Calculated properties

orthorhombic Sn2AsP (Amm2)
functional: r2SCAN
unscreened free-carrier plasma energy ħω_p: 7.20 eV
smallest eigenvalue of the unscreened plasma frequency tensor: 2.66 eV
lowest plasmon excitation energy: 16.01 eV
fraction of incident sunlight absorbed by an opaque specimen: 38 %
T_lum (film thickness 10 nm): 15 %
hyperbolic bandwidth: 0.81 eV

orthorhombic AgIn8Ga2 (Immm)
functional: r2SCAN
unscreened free-carrier plasma energy ħω_p: 7.62 eV
smallest eigenvalue of the unscreened plasma frequency tensor: 7.48 eV
lowest plasmon excitation energy: 11.33 eV
plasmonic FOM (−Re ε/Im ε) at 633 nm: 2.3
fraction of incident sunlight absorbed by an opaque specimen: 11 %
T_lum (film thickness 10 nm): 14 %

CaRh3ZnGa (P-6m2)
functional: r2SCAN
unscreened free-carrier plasma energy ħω_p: 4.44 eV
smallest eigenvalue of the unscreened plasma frequency tensor: 3.46 eV
lowest plasmon excitation energy: 11.23 eV
plasmonic FOM (−Re ε/Im ε) at 633 nm: 0.91
fraction of incident sunlight absorbed by an opaque specimen: 33 %
T_lum (film thickness 10 nm): 32 %

orthorhombic Ca2Ag4Ga5 (Immm)
functional: r2SCAN
unscreened free-carrier plasma energy ħω_p: 4.40 eV
smallest eigenvalue of the unscreened plasma frequency tensor: 3.05 eV
lowest plasmon excitation energy: 11.55 eV
plasmonic FOM (−Re ε/Im ε) at 633 nm: 0.54
fraction of incident sunlight absorbed by an opaque specimen: 34 %
T_lum (film thickness 10 nm): 25 %

YIr2Si4 (Pnma)
functional: r2SCAN
unscreened free-carrier plasma energy ħω_p: 3.30 eV
smallest eigenvalue of the unscreened plasma frequency tensor: 1.78 eV
lowest plasmon excitation energy: 20.33 eV
fraction of incident sunlight absorbed by an opaque specimen: 53 %
T_lum (film thickness 10 nm): 30 %
hyperbolic bandwidth: 0.00 eV

tetragonal Y4ZnIn (P4/mmm)
functional: r2SCAN
unscreened free-carrier plasma energy ħω_p: 2.68 eV
smallest eigenvalue of the unscreened plasma frequency tensor: 1.12 eV
lowest plasmon excitation energy: 12.50 eV
fraction of incident sunlight absorbed by an opaque specimen: 46 %
T_lum (film thickness 10 nm): 30 %
hyperbolic bandwidth: 0.00 eV

LaRh (P63/mmc)
functional: r2SCAN
unscreened free-carrier plasma energy ħω_p: 3.14 eV
lowest plasmon excitation energy: 10.46 eV
fraction of incident sunlight absorbed by an opaque specimen: 50 %
T_lum (film thickness 10 nm): 24 %
hyperbolic bandwidth: 0.00 eV
⟨ε2^inter⟩ (800–2500 nm): 22

Mg2InGa2 (P4/mbm)
functional: r2SCAN
unscreened free-carrier plasma energy ħω_p: 7.83 eV
smallest eigenvalue of the unscreened plasma frequency tensor: 7.08 eV
lowest plasmon excitation energy: 12.57 eV
plasmonic FOM (−Re ε/Im ε) at 633 nm: 1.8
fraction of incident sunlight absorbed by an opaque specimen: 14 %
T_lum (film thickness 10 nm): 15 %

LaGa2 (I41/amd)
functional: r2SCAN
unscreened free-carrier plasma energy ħω_p: 3.82 eV
smallest eigenvalue of the unscreened plasma frequency tensor: 3.66 eV
lowest plasmon excitation energy: 13.06 eV
fraction of incident sunlight absorbed by an opaque specimen: 51 %
T_lum (film thickness 10 nm): 26 %
hyperbolic bandwidth: 0.00 eV

orthorhombic Nb6ZnIn (Cmmm)
functional: r2SCAN
unscreened free-carrier plasma energy ħω_p: 4.24 eV
smallest eigenvalue of the unscreened plasma frequency tensor: 3.73 eV
lowest plasmon excitation energy: 19.11 eV
plasmonic FOM (−Re ε/Im ε) at 633 nm: 0.01
fraction of incident sunlight absorbed by an opaque specimen: 38 %
T_lum (film thickness 10 nm): 15 %

trigonal RuRh (P-3m1)
functional: r2SCAN
unscreened free-carrier plasma energy ħω_p: 7.53 eV
smallest eigenvalue of the unscreened plasma frequency tensor: 6.36 eV
lowest plasmon excitation energy: 10.03 eV
plasmonic FOM (−Re ε/Im ε) at 633 nm: 0.16
fraction of incident sunlight absorbed by an opaque specimen: 25 %
T_lum (film thickness 10 nm): 7 %

tetragonal Hf2Pt2In (P4/mbm)
functional: r2SCAN
unscreened free-carrier plasma energy ħω_p: 4.41 eV
smallest eigenvalue of the unscreened plasma frequency tensor: 2.80 eV
lowest plasmon excitation energy: 14.50 eV
fraction of incident sunlight absorbed by an opaque specimen: 41 %
T_lum (film thickness 10 nm): 26 %
hyperbolic bandwidth: 0.00 eV

Zr6SnSb (Amm2)
functional: r2SCAN
unscreened free-carrier plasma energy ħω_p: 2.83 eV
smallest eigenvalue of the unscreened plasma frequency tensor: 2.38 eV
lowest plasmon excitation energy: 16.60 eV
fraction of incident sunlight absorbed by an opaque specimen: 43 %
T_lum (film thickness 10 nm): 22 %
hyperbolic bandwidth: 0.00 eV

Sc4Ag3Ga (P4/mmm)
functional: r2SCAN
unscreened free-carrier plasma energy ħω_p: 4.05 eV
smallest eigenvalue of the unscreened plasma frequency tensor: 3.21 eV
lowest plasmon excitation energy: 11.85 eV
plasmonic FOM (−Re ε/Im ε) at 633 nm: 0.27
fraction of incident sunlight absorbed by an opaque specimen: 44 %
T_lum (film thickness 10 nm): 40 %

tetragonal Mg2CuAg (P4/mmm)
functional: r2SCAN
unscreened free-carrier plasma energy ħω_p: 8.53 eV
lowest plasmon excitation energy: 9.48 eV
plasmonic FOM (−Re ε/Im ε) at 633 nm: 0.79
fraction of incident sunlight absorbed by an opaque specimen: 18 %
T_lum (film thickness 10 nm): 21 %
hyperbolic bandwidth: 0.00 eV

Cu4Au3Ga (Immm)
functional: r2SCAN
unscreened free-carrier plasma energy ħω_p: 6.47 eV
smallest eigenvalue of the unscreened plasma frequency tensor: 5.54 eV
plasmonic FOM (−Re ε/Im ε) at 633 nm: 1.4
fraction of incident sunlight absorbed by an opaque specimen: 23 %
T_lum (film thickness 10 nm): 37 %
hyperbolic bandwidth: 0.00 eV

trigonal CeYCu2Si2 (P-3m1)
functional: r2SCAN
unscreened free-carrier plasma energy ħω_p: 2.29 eV
smallest eigenvalue of the unscreened plasma frequency tensor: 1.23 eV
lowest plasmon excitation energy: 14.47 eV
plasmonic FOM (−Re ε/Im ε) at 633 nm: 0.20
fraction of incident sunlight absorbed by an opaque specimen: 48 %
T_lum (film thickness 10 nm): 37 %

Hf6SiBi2 (P-62m)
functional: r2SCAN
unscreened free-carrier plasma energy ħω_p: 2.03 eV
lowest plasmon excitation energy: 17.48 eV
fraction of incident sunlight absorbed by an opaque specimen: 46 %
T_lum (film thickness 10 nm): 18 %
hyperbolic bandwidth: 0.00 eV
⟨ε2^inter⟩ (800–2500 nm): 31

Y6GeAs2Te3 (C2/m)
functional: r2SCAN+rVV10
unscreened free-carrier plasma energy ħω_p: 3.73 eV
smallest eigenvalue of the unscreened plasma frequency tensor: 3.13 eV
lowest plasmon excitation energy: 15.93 eV
fraction of incident sunlight absorbed by an opaque specimen: 63 %
T_lum (film thickness 10 nm): 49 %
hyperbolic bandwidth: 0.17 eV

hexagonal NdNiAl (P-62m)
functional: r2SCAN
unscreened free-carrier plasma energy ħω_p: 3.13 eV
smallest eigenvalue of the unscreened plasma frequency tensor: 2.51 eV
lowest plasmon excitation energy: 14.02 eV
fraction of incident sunlight absorbed by an opaque specimen: 41 %
T_lum (film thickness 10 nm): 20 %
hyperbolic bandwidth: 0.00 eV

LiC6 (P6/mmm)
functional: r2SCAN
unscreened free-carrier plasma energy ħω_p: 5.89 eV
smallest eigenvalue of the unscreened plasma frequency tensor: 2.79 eV
lowest plasmon excitation energy: 2.82 eV
optical transparency window width ΔE above the plasmon: 0.15 eV
plasmonic FOM (−Re ε/Im ε) at 633 nm: 9.6
fraction of incident sunlight absorbed by an opaque specimen: 32 %
experiment: plasma energy 5.5 eV (in the basal plane, optical reflectance)

Mg4AuSn2 (Cmmm)
functional: r2SCAN
unscreened free-carrier plasma energy ħω_p: 5.63 eV
smallest eigenvalue of the unscreened plasma frequency tensor: 4.94 eV
lowest plasmon excitation energy: 11.76 eV
plasmonic FOM (−Re ε/Im ε) at 633 nm: 0.22
fraction of incident sunlight absorbed by an opaque specimen: 29 %
T_lum (film thickness 10 nm): 21 %

hexagonal SrCaCu4Ge2 (P-6m2)
functional: r2SCAN
unscreened free-carrier plasma energy ħω_p: 4.88 eV
smallest eigenvalue of the unscreened plasma frequency tensor: 2.73 eV
lowest plasmon excitation energy: 12.52 eV
plasmonic FOM (−Re ε/Im ε) at 633 nm: 0.38
fraction of incident sunlight absorbed by an opaque specimen: 44 %
T_lum (film thickness 10 nm): 40 %

tetragonal LaRhIrP2 (P4/nmm)
functional: r2SCAN
unscreened free-carrier plasma energy ħω_p: 3.28 eV
smallest eigenvalue of the unscreened plasma frequency tensor: 2.29 eV
lowest plasmon excitation energy: 17.94 eV
fraction of incident sunlight absorbed by an opaque specimen: 50 %
T_lum (film thickness 10 nm): 33 %
hyperbolic bandwidth: 0.00 eV